| Formula | Symmetry | Functional | Total magnetic moment per atom [μB per atom] |
|---|---|---|---|
| TlMnPuSe3 | Cmcm, #63 | r²SCAN+rVV10 | 0.00 |
| ScCoSn | P-62m, #189 | r2SCAN | 0.00 |
| Na2TlCeI6 | R3 | r²SCAN+U | 0.10 |
| Hf4NiZn3 | P4/mmm, #123 | r2SCAN | 0.00 |
| Ti2MnFePt2Ga2 | P-4m2, #115 | r2SCAN | 0.23 |
| V6SbP | Pmna, #53 | r2SCAN | 0.00 |
| AuGaHfO3 | P-1, #2 | r2SCAN | 0.00 |
| NiV(PO4)2 | P21/m | r²SCAN+U | 0.00 |